formula  symmetry  method  hyperbolic bandwidth [eV]  average interband ε₂ between 800 and 2500 nm
KCaReH9  Pnma  DFT-r2SCAN  0.16  3.8
AuAgPd3Sr  P-6m2  DFT-r2SCAN  0.00  26
Al3Ag2Ba  C2/m  DFT-r2SCAN  0.00  44
CoFe6Ge  R-3m  DFT-r2SCAN  0.00  37
CuPdTi2  P4/mmm  DFT-r2SCAN  0.00  34
Pd2Mg2Si  C2/c  DFT-r2SCAN  0.00  33
AlAu3Sr2  Fmmm  DFT-r2SCAN  0.00  24
Sc2RhCuGa4  Amm2  DFT-r2SCAN  0.00  30
La6SiSb2Se3  C2/m  r2SCAN+rVV10  0.00  3.1
AlAu6CuSr2  C2/m  DFT-r2SCAN  0.00  36
diiron silicide  P-62m  DFT-r2SCAN  0.00  39
Ag6NiMg5  Immm  DFT-r2SCAN  0.00  35
FeMn2F8  I-42m  r2SCAN+U  0.47  1.5
PrPd2Ge  Pnma  DFT-r2SCAN  0.00  31
RhWV4  C2/m  DFT-r2SCAN  0.00  56
YZnAl  P63/mmc  DFT-r2SCAN  0.00  20